Ba8SbP3 in Amm2 by PET-MAD-S 1.6 (machine-learned potential) -> formation energy -1.01 eV per atom
SrLa3Ir in #74 by r2SCAN meta-GGA -> bare Drude plasma energy 2.12 eV, lowest bare plasma energy over all polarisations 1.82 eV, lowest plasmon frequency 9.86 eV, plasmonic quality factor −ε_1/ε_2 at 633 nm 0.13, α_s (opaque sample) 44 %, luminous transmittance T_lum for a 10 nm thin film 29 %
MgY3N in #221, (001)-plane biaxial strain: +3% by optB86b-vdW -> volume 23.6 Å³/atom
YRhGe3 in #10 by r2SCAN meta-GGA -> Re(ε) at 633 nm 5.3, imaginary dielectric function ε_2(633 nm) 15
BaB4Se7 in #31 by r2SCAN meta-GGA -> Ba a-axis RMS displacement at 298 K 0.115 angstrom, u_rms(Ba) along b at 298 K 0.109 angstrom, Ba c-axis RMS displacement at 298 K 0.112 angstrom, B a-axis RMS displacement at 298 K 0.084 angstrom, u_rms(B) along b at 298 K 0.084 angstrom, B c-axis RMS displacement at 298 K 0.085 angstrom
TaVRu2Sb2 in #6 by r2SCAN meta-GGA -> Bader partial charge averaged over Ta sites 1.34 e, Bader partial charge averaged over V sites 1.12 e, Bader partial charge averaged over Ru sites -1.15 e, Bader partial charge averaged over Sb sites -0.08 e
CuAl2AsS2 in #119, at the lattice parameters of CuAl2AsSe2 by DFT-LDA -> lowest zone-center optical phonon frequency (negative if imaginary) 78.87 cm^-1
amorphous B2O3-doped SiO2 (14.3 mol% B2O3) by r2SCAN meta-GGA (remark: a learned potential made the glass) -> static dielectric constant 3.63
Y5In in P4/mmm by DFT-LDA -> average DOS within approximately ±0.4 eV of the Fermi level 1.213 states/eV per atom
SrCa2MgNi in #123 by r2SCAN meta-GGA -> number of electrons per f.u. not assigned to any atom 0.33
Li2RaGeSe4 in #121 by PET-MAD-S 1.6 (machine-learned potential) -> volume 27.4 Å³/atom
Cs2Sr2BiP in #99 by r2SCAN+rVV10 -> hull distance 36 meV/atom, cohesive energy per atom 2.82 eV per atom, density ρ 4.34 g cm⁻³, formation energy with SOC -0.893 eV per atom
amorphous ZnO-SnO2-Al2O3-Ga2O3 (36.3 mol% SnO2, 11.1 mol% Al2O3 and 5.8 mol% Ga2O3, balance ZnO) by r2SCAN+rVV10 (remark: a learned potential made the glass) -> density ρ 5.53 g cm⁻³
Ni3InSnSe2 in R-3m by r2SCAN meta-GGA -> length of lattice vector a 5.442 angstrom, unit-cell parameter c 13.99 angstrom
K2Sc2P2O in #139 by r2SCAN shifted to the HSE06 gap -> calculated absorption onset relative to the band gap 0.32 eV, energy at which direct absorption first reaches 10 per micrometre 2.13 eV, α_direct at λ = 589 nm 6.2 per μm, ideal solar conversion efficiency of a 0.5 micron thick PV cell without phonon-assisted absorption 16.4 %
Cs3CuSn4 in Pmmn by r2SCAN meta-GGA -> hull distance 8 meV/atom, cohesive energy per atom 2.69 eV per atom, density ρ 4.53 g cm⁻³, formation energy with SOC -0.318 eV per atom
LaRhO3(110) [Pnma] with a SiO2(10-10) [P3221] overlayer by r2SCAN+rVV10 -> minimum atom–atom distance between film and substrate 1.63 angstrom
W3La on amorphous ZrO2 by r2SCAN with HSE06 band edges (remark: a learned potential made the glass; doubtful) -> hole injection barrier 4.367 eV
spinel CdAl2O4 by HSE06 hybrid DFT -> calculated E_g^dir 4.516 eV
Cm4Zr3TiO14 in #166 by r2SCAN meta-GGA -> hull distance 11 meV/atom, cohesive energy per atom 7.10 eV per atom, density ρ 8.60 g cm⁻³, net magnetic moment 0.00 μB per formula unit, formation energy with SOC -3.598 eV per atom
Cs2GeSe4 in #12 by r2SCAN+rVV10 -> bulk modulus 16 GPa
C5H11KO8S in #4 by r2SCAN+rVV10 -> second-order elastic constant C46 1.1 GPa
Pd3CuZn5 in #12, (021) face by r2SCAN meta-GGA -> γ_surf 1.36 J/m²
amorphous Sb8Se18Te74 by r2SCAN with HSE06's shift (remark: a learned potential made the glass) -> n at 1550 nm 4.761